First-principles data

Ag4AsSe4I in I-4, temperature: 600 by self-consistent phonons (a learned potential corrected by r2SCAN, on DFT's structure as the potential relaxed it when warm) -> minimum static SCPH frequency in the supercell at 600 K with a machine-learned potential corrected to r2SCAN 16 cm^-1, static frequency of the softest cell-doubling mode at 600 K (SCPH, r2SCAN-corrected potential) 19 cm^-1, lowest static optical phonon frequency at Γ (SCPH, r²SCAN-corrected potential, 600 K) 24 cm^-1, degree of anharmonicity at 600 K (SCPH, machine-learned potential corrected to r2SCAN) 0.5, vibrational free energy F_vib at T = 600 K (SCPH, r²SCAN-corrected ML potential) -239.3 meV/atom, lattice vibrational entropy at T = 600 K (SCPH, ML force field corrected to r2SCAN) 634 J/(mol K)